{"compound": "hcp elemental lead", "space_group": "P63/mmc", "method": "PET-OMAD-S (machine-learned potential)", "cell volume (2 atoms) [Å³]": 60.00}
{"compound": "Ag3VO4", "space_group": "C2/c", "method": "r²SCAN+rVV10", "cell volume [Å³]": 450.6, "number of atoms in the cell": 32, "volume per atom [Å³]": 14.08}
{"compound": "Sr3Ca5Mn8O24", "space_group": "Pmc21", "method": "r2SCAN", "cell volume [Å³]": 840.0, "number of formula units Z": 2}
{"compound": "Zr3TiO", "space_group": "Pm-3m", "method": "r2SCAN", "cell volume [Å³]": 89.80, "number of atoms in the cell": 5, "volume per atom [Å³]": 17.96}
{"compound": "Re2Al", "space_group": "I4/mmm", "method": "r2SCAN", "cell volume (6 atoms) [Å³]": 85.20}
{"compound": "YPtTiTe5", "space_group": "P21/m", "method": "r²SCAN+rVV10", "cell volume [Å³]": 1809, "number of formula units Z": 8}
{"compound": "K6MnTe4", "space_group": "P63mc", "method": "r²SCAN+rVV10", "cell volume (22 atoms) [Å³]": 852.9, "volume per atom [Å³]": 38.77}
{"compound": "AlGa3TeSeS2", "space_group": "Cm", "method": "rev-vdW-DF2", "cell volume [Å³]": 396.5, "number of formula units Z": 2, "volume per atom [Å³]": 24.78}
{"compound": "zincblende beryllium telluride", "method": "PET-MAD-S 1.6 (machine-learned potential)", "cell volume (8 atoms) [Å³]": 181.3}
{"compound": "C8H7IO2Ru", "space_group": "P-1", "method": "r²SCAN+rVV10", "cell volume (Z = 2) [Å³]": 468.2}
{"compound": "CSb3", "space_group": "P321", "method": "r²SCAN+rVV10", "cell volume (72 atoms) [Å³]": 1826}
{"compound": "Cu2Te2O5Br2", "space_group": "P-4", "method": "r2SCAN", "cell volume (22 atoms) [Å³]": 398.6}
{"compound": "YAuZn", "space_group": "Pnma", "method": "r2SCAN", "cell volume (Z = 4) [Å³]": 243.5}
{"compound": "CdHg6SeTe4S2", "space_group": "Cm", "method": "PBEsol", "cell volume (28 atoms) [Å³]": 860.3, "volume per atom [Å³]": 30.72}
{"compound": "CaCl2-type platinic oxide", "method": "r2SCAN", "cell volume (Z = 2) [Å³]": 64.32}
{"compound": "TiMoCo6", "space_group": "P-6m2", "method": "r2SCAN", "cell volume [Å³]": 89.13, "number of formula units Z": 1}
{"compound": "Ga3AlAs4", "space_group": "P3m1", "method": "GFN1-xTB (tight binding)", "cell volume (8 atoms) [Å³]": 187.3}
{"compound": "V3Se", "space_group": "Pm-3n", "method": "AM05", "cell volume [Å³]": 101.1, "number of formula units Z": 2}
{"compound": "K2PoO3", "space_group": "Cm", "method": "HSE06", "cell volume (12 atoms) [Å³]": 236.5}
{"compound": "Cs2AsTe3", "space_group": "P21/c", "method": "r²SCAN+rVV10", "cell volume (Z = 4) [Å³]": 1010, "volume per atom [Å³]": 42.10}
{"compound": "In3GaAlN5", "space_group": "R3m", "method": "B3LYP", "cell volume (hexagonal axes) [Å³]": 419.9, "number of formula units Z": 3}
{"compound": "BiCu16P15N32", "space_group": "I-4", "method": "r²SCANh", "cell volume (128 atoms) [Å³]": 1256, "volume per atom [Å³]": 9.810}
{"compound": "Pb2MgCl6", "space_group": "P42/mnm", "method": "r²SCAN+rVV10", "cell volume [Å³]": 518.0, "number of atoms in the cell": 18}
{"compound": "K2TeSe4", "space_group": "C2/m", "method": "r²SCAN+rVV10", "cell volume (Z = 2) [Å³]": 414.4}